r2SCAN+U predicts that melilite CoSr2Si2O7 has a mean on site force constant (Sr) of 109 N/m, a mean on site force constant (Co) of 218 N/m, a mean on site force constant (Si) of 746 N/m and a mean on site force constant (O) of 290 N/m. r2SCAN+U gives SrMgCrP2O8 (P-1, no. 2) a mean on site force constant (Sr) of 106 N/m, a mean on site force constant (Mg) of 130 N/m, a mean on site force constant (Cr) of 245 N/m, a mean on site force constant (P) of 1000 N/m and a mean on site force constant (O) of 334 N/m. r2SCAN gives MgCuP2O7 (P-1, no. 2) a mean on site force constant (Cu) of 194 N/m, a mean on site force constant (Mg) of 158 N/m, a mean on site force constant (P) of 1016 N/m and a mean on site force constant (O) of 375 N/m. r2SCAN predicts that orthorhombic Y2W3O12 (Pbcn) has a mean on site force constant (Y) of 225 N/m, a mean on site force constant (W) of 1101 N/m and a mean on site force constant (O) of 281 N/m. r2SCAN gives the lanthanum copper selenide LaCuSe2 (P2_1/c, no. 14) a mean on site force constant (La) of 107 N/m, a mean on site force constant (Cu) of 46 N/m and a mean on site force constant (Se) of 98 N/m. r2SCAN gives Ca2BiO6As (Cmc2_1, no. 36) a mean on site force constant (Ca) of 125 N/m, a mean on site force constant (Bi) of 249 N/m, a mean on site force constant (As) of 789 N/m and a mean on site force constant (O) of 212 N/m. r2SCAN predicts that Al2CS (I-42d, no. 122) has a mean on site force constant (Al) of 229 N/m, a mean on site force constant (C) of 315 N/m and a mean on site force constant (S) of 168 N/m. r2SCAN+U gives the lanthanum molybdenum oxide LaMoO4 (Cmcm, no. 63) a mean on site force constant (La) of 179 N/m, a mean on site force constant (Mo) of 620 N/m and a mean on site force constant (O) of 199 N/m.